Simulation summary

wulfenite (lead molybdate) | vdW-DF2 | bulk modulus: 65 GPa [experiment: bulk modulus = 64 GPa (scheelite, 298 K, isothermal, K' fixed at 4, high-pressure X-ray diffraction)]
Bi2Sn3S6 (C2/m) | r²SCAN+rVV10 | bulk modulus: 38 GPa
monoclinic Tl3S2 (Pm, #6) | r²SCAN+rVV10 | bulk modulus: 23 GPa
cubic CoInSb (F-43m, #216) | DFT-r2SCAN | bulk modulus: 75 GPa
monoclinic LiMnMoO4F (C2/c, #15) | DFT-r2SCAN | bulk modulus: 53 GPa
tetragonal Ca2FeNi3P4 (P-4m2, #115) | DFT-r2SCAN | bulk modulus: 114 GPa
orthorhombic Hf2Rh3Ir3 (Pmmm, #47) | DFT-r2SCAN | bulk modulus: 269 GPa
CoNb4Te4 (Pbam) | r²SCAN+rVV10 | bulk modulus: 28 GPa
hexagonal Ti4InSnC2 (P-6m2, #187) | DFT-r2SCAN | bulk modulus: 142 GPa
monoclinic K2Tc3S6 (C2/c, #15) | DFT-r2SCAN | bulk modulus: 38 GPa
monoclinic ordered BeZn1.5Cd0.5SeTe2 (C2, #5) | DFT-PBEsol | bulk modulus: 56 GPa
HfCuSn (P-6m2) | DFT-HSE06 | bulk modulus: 119 GPa